First-principles data

Rb₃IrF₇ (Cm, #8)
functional: r2SCAN shifted to the HSE06 gap
calculated onset above band gap: 0.04 eV
onset of direct absorption at 10 per μm: 5.92 eV
direct absorption at 589 nm: 0.00 per μm
efficiency of an ideal solar cell 0.5 μm thick by direct absorption: 3.5 %

EuMnI₄ (P2/m, #10)
functional: r2SCAN+U+rVV10 shifted to the HSE06 gap
calculated onset above band gap: 0.03 eV
onset of direct absorption at 10 per μm: 3.21 eV
direct absorption at 589 nm: 0.00 per μm
efficiency of an ideal solar cell 0.5 μm thick by direct absorption: 10.3 %

RaCr(PO₄)₂ (C2/m, #12)
functional: r2SCAN+U shifted to the HSE06 gap
calculated onset above band gap: 0.10 eV
onset of direct absorption at 10 per μm: 1.96 eV
direct absorption at 589 nm: 8.3 per μm
efficiency of an ideal solar cell 0.5 μm thick by direct absorption: 23.2 %

GaSbI (C2/m, #12)
functional: r2SCAN+rVV10 shifted to the HSE06 gap
calculated onset above band gap: 0.31 eV
onset of direct absorption at 10 per μm: 2.16 eV
direct absorption at 589 nm: 7.5 per μm
efficiency of an ideal solar cell 0.5 μm thick by direct absorption: 25.7 %